Computed values

According to r²SCAN, Zr6CdTl (space group Fm-3m) has a volume of 22 Å³ per atom.
At the GGA-PBEsol level, tetragonal Sn3GeO8 (space group P-4m2, tetragonal) (biaxial ε_∥ = +1%, (110) plane) shows a volume of 13 Å³ per atom.
At the LAK level, orthorhombic MoWNbC3 (space group Amm2, orthorhombic) shows a density of states within about 0.2 eV of the Fermi level of 0.491 states/eV per atom.
According to PET-OMat-S (machine-learned potential), hexagonal CuAuBa (space group P-6m2, hexagonal) has a lowest optical phonon at the zone centre (negative if imaginary) of 76.73 cm⁻¹.
At the r2SCAN+U level, monoclinic Ni2YbF8 (space group C2, monoclinic) shows an electron density of states mass of 22 m_e, an effective density of conduction states at 300 K of 2.6e+21 per cm³, a distance to the next conduction band of its spin of 0.52 eV, a hole density of states mass of 31 m_e, an effective density of valence states at 300 K of 4.4e+21 per cm³ and a distance to the next valence band of its spin of 0.05 eV.
According to optB88-vdW, YScIn6 (space group P4/mmm) has a calculated band gap of 0.0 eV.
According to r²SCAN, monoclinic Cu2BiBa2S5 (space group C2/m, monoclinic) has a nearest neighbours (Cu–S) of 2.26 Å, a nearest neighbours (Bi–S) of 2.82 Å and a nearest neighbours (Ba–S) of 3.14 Å.
According to GGA-PBEsol, triclinic PdPtSr4 (space group P-1, triclinic) has a volume of 38 Å³ per atom.
According to r²SCAN, monoclinic Rh7Sc3P4 (space group C2/m, monoclinic) has a states at the Fermi level of 0.54 per eV per atom.
At the r²SCAN level, orthorhombic Mn2YSe4 (space group Cmcm, orthorhombic) shows a calculated whole band gap of the insulating spin of 0.87 eV.
At the r2SCAN+rVV10 shifted to the HSE06 gap level, monoclinic AcCeRb2Te4 (space group P2/m, monoclinic) shows a calculated onset above band gap of 0.98 eV, an onset of direct absorption at 10 per μm of 3.90 eV, a direct absorption at 589 nm of 0.00 per μm and an efficiency of an ideal solar cell 0.5 μm thick by direct absorption of 3.1 %.
At the r2SCAN+U level, monoclinic NiYCaF7 (space group P21, monoclinic) shows a calculated band gap of 4.9 eV.